- Cl2NpS2 (C2/m): r2SCAN+rVV10 shear modulus 10.3 GPa, Young's modulus 26.2 GPa, Poisson ratio 0.28, density 4.69 g/cm³, hydrostatic bulk modulus 17.3 GPa, universal anisotropy index 1.2
- F6HfIn2 (P-3m1): r2SCAN+rVV10 shifted to the HSE06 gap refractive index at 589 nm (across c) 2.49, refractive index at 589 nm (along c) 1.69
- KMnPuS3 (Cmcm): r2SCAN+rVV10 field gradient Vzz (K) 0.23 ×10²¹ V/m², field gradient's asymmetry (K) 0.56, quadrupole coupling size (K) 0.330 MHz, highest NQR line (K) 0.173 MHz, field gradient Vzz (Mn) -3.55 ×10²¹ V/m², field gradient's asymmetry (Mn) 0.51
- AuScZn (Immm): r2SCAN interband ε2 (3 eV) 8.9, interband ε2 (5 eV) 9.1
- ordered ZnS0.2Te0.8 (I-4m2): PBEsol volume 26.0 Å³ per atom
- Au3S2Te2V (Cmm2): PET-MAD-S 1.6 (machine-learned potential) lowest optical phonon at the zone centre (negative if imaginary) 28.53 cm⁻¹, mean lattice thermal conductivity at 300 K 0.717 W/(m K), mean lattice thermal conductivity at 300 K with a single isotope of each element 0.718 W/(m K)
- Ag2Cl8SrTl (P2/m): r2SCAN+rVV10 mean electron mass 3.90 electron masses
- DyCd2 (P6/mmm): r2SCAN resistivity at 300 K (a) 31 μΩ cm, resistivity at 300 K (c) 26 μΩ cm
- CoFeHfZr (F-43m): r2SCAN elastic constant (C11) 269 GPa, elastic constant (C12) 83.1 GPa, elastic constant (C44) 63.0 GPa
- As3CoMn3Rh2 (Amm2): r2SCAN states at the Fermi level per eV per atom of its element (Mn 3d) 0.50, states at the Fermi level per eV per atom of its element (Co 3d) 0.93, states at the Fermi level per eV per atom of its element (Rh 4d) 0.64, states at the Fermi level per eV per atom of its element (As 4s) 0.034, states at the Fermi level per eV per atom of its element (As 4p) 0.32
- Bi2OSe2 (Ibam): HSE06 electronic permittivity 12.7, refractive index 3.56, birefringence 0.615, reflectance below the gap 0.315, electronic polarisability 23.0 Å³ per formula unit
- Bi5CuS8 (C2): HSE06+SOC undoped conductivity over relaxation time (best conducting, 300 K) 0.0056 ×10¹⁸ per Ω m s, undoped conductivity over relaxation time (best conducting, 600 K) 0.39 ×10¹⁸ per Ω m s, undoped conductivity over relaxation time (best conducting, 900 K) 1.9 ×10¹⁸ per Ω m s, undoped conductivity over relaxation time (second, 300 K) 0.0037 ×10¹⁸ per Ω m s, undoped conductivity over relaxation time (second, 600 K) 0.25 ×10¹⁸ per Ω m s, undoped conductivity over relaxation time (second, 900 K) 1.2 ×10¹⁸ per Ω m s